Calculated properties

## tetragonal V2WMn3 [P4/mmm]
r2SCAN results
energy above hull: 105 meV/atom
cohesive energy: 4.55 eV/atom
states at Fermi level: 0.69 per eV per atom
unenhanced Sommerfeld coefficient: 9.78 mJ/(mol K²)
density: 9.35 g/cm³
formation energy with spin-orbit coupling: -0.051 eV/atom

## monoclinic Cu2ScO4 [C2/c]
harmonic phonons in HSE06 (with PBEsol+U's Born charges) results
vibrational entropy at 298 K by HSE06: 118.3 J/(mol K)
harmonic heat capacity at 298 K by HSE06: 130.2 J/(mol K)
ratio of the lowest phonon gap's upper edge to its lower (1 if there is no gap) by HSE06: 1
highest phonon at Γ without the LO shift by HSE06: 698 cm⁻¹
most imaginary phonon (negative, or 0 if there is none) by HSE06: 0 cm⁻¹
lowest optical phonon at Γ (negative if imaginary) by HSE06: 153 cm⁻¹

## Lu6Mn23 [Fm-3m]
r2SCAN results
energy above hull: 0.0 meV/atom
cohesive energy: 3.57 eV/atom
states at Fermi level: 0.47 per eV per atom
unenhanced Sommerfeld coefficient: 32.2 mJ/(mol K²)
density: 7.80 g/cm³

## rhombohedral MgPd4Ga3 [R-3m]
r2SCAN results
energy above hull: 31 meV/atom
cohesive energy: 3.98 eV/atom
states at Fermi level: 0.30 per eV per atom
unenhanced Sommerfeld coefficient: 5.60 mJ/(mol K²)
density: 9.28 g/cm³

## FeAl3Si2 [Pbcn]
r2SCAN results
isochoric heat capacity (50 K): 12.6 J/(mol K)
isochoric heat capacity (100 K): 54.0 J/(mol K)
isochoric heat capacity (200 K): 108.6 J/(mol K)
isochoric heat capacity (298 K): 128.4 J/(mol K)
isochoric heat capacity (600 K): 144.0 J/(mol K)
isochoric heat capacity (1000 K): 147.6 J/(mol K)

## CuHg3S4 [Pmn21]
r2SCAN results
energy above hull: 63 meV/atom
cohesive energy: 2.33 eV/atom
states at Fermi level: 0.44 per eV per atom
unenhanced Sommerfeld coefficient: 8.24 mJ/(mol K²)
density: 7.03 g/cm³
formation energy with spin-orbit coupling: -0.204 eV/atom

## cubic CaSn3 [Pm-3m]
r2SCAN results
energy above hull: 53 meV/atom
cohesive energy: 3.32 eV/atom
states at Fermi level: 0.24 per eV per atom
unenhanced Sommerfeld coefficient: 2.24 mJ/(mol K²)
density: 6.18 g/cm³
formation energy with spin-orbit coupling: -0.356 eV/atom
measured: density 5.989 g/cm³ (298 K), formation enthalpy -180 kJ/mol

## tetragonal Hf2RhSi2 [P4/mbm]
r2SCAN results
energy above hull: 6 meV/atom
cohesive energy: 6.51 eV/atom
states at Fermi level: 0.45 per eV per atom
unenhanced Sommerfeld coefficient: 5.25 mJ/(mol K²)
density: 10.61 g/cm³
formation energy with spin-orbit coupling: -1.008 eV/atom

## orthorhombic HfTiTa6Si4 [Amm2]
PBEsol+DMFT results
electronic heat capacity coefficient γ: 16.33 mJ/(mol K²)

## tetragonal Ca2Ni3CuAs4 [P-4m2]
r2SCAN results
energy above hull: 12 meV/atom
cohesive energy: 4.04 eV/atom
states at Fermi level: 0.35 per eV per atom
unenhanced Sommerfeld coefficient: 8.3 mJ/(mol K²)
density: 6.24 g/cm³

## AgGa3As2Se2 [P-4m2]
PBEsol results
lowest optical phonon at the zone centre (negative if imaginary): 34.61 cm⁻¹
mean linear thermal expansion coefficient at 300 K: 5.772 10⁻⁶/K
mean Grüneisen parameter at 300 K: 0.666
heat capacity at constant pressure at 300 K: 189.12 J/(mol K)
entropy at 298.15 K: 296.64 J/(mol K)

## B19 VPt
PBEsol+DMFT results
electronic heat capacity coefficient γ: 6.512 mJ/(mol K²)

## In2SbBi [P-4m2]
PET-OMAD-S (machine-learned potential) results
lowest optical phonon at the zone centre (negative if imaginary): 32.39 cm⁻¹
mean linear thermal expansion coefficient at 300 K: 2.609 10⁻⁶/K
mean Grüneisen parameter at 300 K: 0.256
heat capacity at constant pressure at 300 K: 97.32 J/(mol K)
entropy at 298.15 K: 189.92 J/(mol K)

## L10 CoPt [P4/mmm]
PBEsol+DMFT results
electronic heat capacity coefficient γ: 36.22 mJ/(mol K²)

## tetragonal Sc2ZrZnN [P4/mmm]
r2SCAN results
energy above hull: 28 meV/atom
cohesive energy: 5.05 eV/atom
states at Fermi level: 0.38 per eV per atom
unenhanced Sommerfeld coefficient: 4.45 mJ/(mol K²)
density: 5.10 g/cm³

## CsCl-type ScMg
r2SCAN results
vibrational entropy (50 K): 4.6 J/(mol K)
vibrational entropy (100 K): 18.4 J/(mol K)
vibrational entropy (200 K): 44.0 J/(mol K)
vibrational entropy (298 K): 61.8 J/(mol K)
vibrational entropy (600 K): 95.4 J/(mol K)
vibrational entropy (1000 K): 120.6 J/(mol K)